Compound	Space group	System	Theory	Work function [eV]
WCr2	I4/mmm	(116) surface	r²SCAN	4.06
(010) TiSbTe surface	Immm	-	r²SCAN	4.83
molybdenum nickel boride (Mo2NiB2)	Immm	(001) facet, a half-occupied layer of Mo termination above Mo	r²SCAN	4.50
(010) perovskite LaPdO3 surface	-	a half-occupied layer of O termination above LaO	r²SCAN	5.33
(110) ZrNb2Mo surface	P4/mmm	4.6 Å film	HSE06	4.29
Pd5Ge	C2/m	(001) surface, ending in Pd over Pd and Pd	r²SCAN	4.74
(101) ZrPtSi surface	Pnma	-	r²SCAN	3.68
SrLaPd4	F-43m	(111) surface, ending in Pd over La	r²SCAN	3.42
Ti4MnGa3	P4/mmm	(421) surface	r²SCAN	3.91
(001) CuHgTe2 surface	I-42d	-	r2SCAN+rVV10	5.10
Rh2InP	Pmmn	(111) surface	r²SCAN	4.33
Ti5MnSb3	P63/mcm	(0001) surface	r²SCAN	3.42